First-principles data

| Crystal | Symmetry | Theory | Static index of refraction (electronic only) | ε_inf | Refractive index n (λ = 589 nm) | Long-wavelength refractive-index anisotropy | Birefringence value (Δn) at λ = 589 nm | ν_d |
|---|---|---|---|---|---|---|---|---|
| Sr6N3HI2 | P-3m1 | r2SCAN+rVV10 shifted to the HSE06 gap | 2.22 | 4.92 | 2.37 | 0.064 | 0.090 | 9.4 |
| C2H8ClN5O | P-1 | r2SCAN+rVV10 shifted to the HSE06 gap | 1.66 | 2.76 | 1.68 | 0.211 | 0.225 | 45 |